Simulation summary

Task: estimate the r²SCAN+U+rVV10 result for HgV2Cl4 in C2/m, #12.
Answer: unit-cell volume (Z = 2) 393.7 Å³

Q: What does DFT (PBEsol) give for IrCu in P-6m2, #187?
A: The unit-cell volume is 26.09 Å³ and the number of formula units Z is 1.

Task: estimate the r2SCAN meta-GGA result for ScAgSe2 in C2/m, #12.
Answer: unit-cell volume (Z = 4) 379.1 Å³

Q: What does r2SCAN meta-GGA give for YTiN2 in Pnma, #62?
A: The unit-cell volume (Z = 4) is 192.6 Å³.

Task: estimate the DFT (PBEsol) result for Nb5Ru3 in Cmmm.
Answer: unit-cell volume 253.3 Å³ and number of formula units Z 2

Task: estimate the r2SCAN meta-GGA result for chalcopyrite lithium indium ditelluride.
Answer: unit-cell volume 534.4 Å³ and number of formula units Z 4

Q: What does DFT (PBEsol) give for Au3Sb2 in Ibam, #72?
A: The unit-cell volume (Z = 4) is 439.5 Å³.

Task: estimate the PET-MAD-S 1.6 (machine-learned potential) result for AlB2-type hafnium diboride.
Answer: unit-cell volume (Z = 1) 29.33 Å³

Task: estimate the r2SCAN meta-GGA result for CoAl2 in I4/mmm, #139.
Answer: unit-cell volume 75.18 Å³ and number of atoms in the cell 6

Q: What does r²SCAN+rVV10 give for 1T-hafnium(IV) sulfide in P-3m1, #164?
A: The unit-cell volume is 66.76 Å³ and the number of formula units Z is 1.

Q: What does optB86b-vdW give for In3Te2Se2 in R-3m, #166?
A: The unit-cell volume (hexagonal axes, 21 atoms) is 588.0 Å³ and the volume per atom is 28.00 Å³.

Task: estimate the SevenNet-0 (machine-learned potential) result for Rb3O4F in I4/mmm, #139.
Answer: unit-cell volume 348.2 Å³, number of atoms in the cell 16 and volume per atom 21.77 Å³